When valence-band holes in BiYTeO<sub>6</sub> (No. 163) is calculated with r2SCAN + spin-orbit coupling, the Seebeck coefficient at 600 K (doping 1e+18 per cm³) is 519 μV/K, the Seebeck coefficient at 600 K (doping 1e+19 per cm³) is 323 μV/K, the Seebeck coefficient at 600 K (doping 1e+20 per cm³) is 150 μV/K and the Seebeck coefficient at 600 K (doping 1e+21 per cm³) is 68 μV/K.
We ran DFT (LDA) on Bi<sub>2</sub>S<sub>2</sub>Se (No. 166) (-0.8% [1-100] uniaxial strain) and found that its calculated band gap is 0.65 eV.
When Cu<sub>4</sub>Mg (No. 87) is calculated with DFT (r2SCAN), the plasma frequency is 8.32 eV, the rms Fermi velocity is 10.8 ×10⁵ m/s, the resistivity times mean free path is 7.74 ×10⁻¹⁶ Ω m², the lowest plasma frequency is 8.30 eV, the highest plasma frequency is 8.33 eV and the resistivity times mean free path along best axis is 7.68 ×10⁻¹⁶ Ω m².
We ran DFT (r2SCAN) on W<sub>4</sub>Nb<sub>3</sub>Ta (No. 47) and found that its formation energy is -0.05 eV per atom.
When ThScZn2Ga2 (P-3m1) is calculated with DFT (r2SCAN), the colour CIELAB (L*) is 79, the colour CIELAB (a*) is 1, the colour CIELAB (b*) is 5 and the colour CIELAB (C*) is 5.
We ran DFT (r2SCAN) on BaFe2Ga9 (P6/mmm) and found that its states at the Fermi level is 0.19 per eV per atom.
We ran r2SCAN+U on NpLiCl<sub>5</sub> (No. 15) and found that its energy above hull is 20 meV/atom and its density is 3.25 g/cm³.
When VO2(M1) (P21/c) is calculated with r2SCAN+U, the vibrational free energy (50 K) is 71 meV/atom, the vibrational free energy (100 K) is 70 meV/atom, the vibrational free energy (200 K) is 64 meV/atom, the vibrational free energy (298 K) is 50 meV/atom, the vibrational free energy (600 K) is -26 meV/atom and the vibrational free energy (1000 K) is -182 meV/atom.